C14 TaMn2 by r²SCANh (remark: in its own antiferromagnetic order) -> magnetic moment per formula unit 0.00 μB
Hf2MoRe3 (space group Amm2, orthorhombic) by r2SCAN -> magnetic moment per formula unit 0.00 μB
AuTeI3 (space group C2/m, monoclinic) by r²SCAN+rVV10 -> magnetic moment per formula unit 0.00 μB
Mg2Ni3O8 (space group R-3m, rhombohedral) by r²SCAN+U -> magnetic moment per formula unit 0.00 μB
CaPuF5 (space group P4/mmm, tetragonal) by r2SCAN (remark: the magnetic order is undecided) -> magnetic moment per formula unit 5.00 μB
K2CrS2 (space group Ibam, orthorhombic) by r2SCAN -> magnetic moment per formula unit 0.00 μB
CoNiO3 (space group R-3, rhombohedral) by HSE06 -> magnetic moment per formula unit 1.0 μB
Cs4Li3MgSbTe3 (space group P21/m) by HSE06+D3 -> magnetic moment per formula unit 0.00 μB